Calculated properties

crystal & symmetry & functional & result \\
\hline
zircon-type PrCrO₄ & - & r2SCAN+U & nearest-neighbour Cr–O distance 1.70 Å; nearest-neighbour Pr–O distance 2.45 Å \\
triclinic C₉H₁₂N₄S & P1̄ & r2SCAN+rVV10 & nearest-neighbour H–N distance 1.04 Å; nearest-neighbour C–H distance 1.08 Å; nearest-neighbour C–N distance 1.30 Å; nearest-neighbour C–S distance 1.68 Å \\
rhombohedral K₄MgF₆ & R3̄c & DFT-r2SCAN & nearest-neighbour Mg–F distance 2.01 Å; nearest-neighbour K–F distance 2.56 Å \\
monoclinic Fr₂C₂O₄·H₂O & C2/c & DFT-r2SCAN & nearest-neighbour H–O distance 0.98 Å; nearest-neighbour C–O distance 1.25 Å; nearest-neighbour Fr–O distance 3.18 Å \\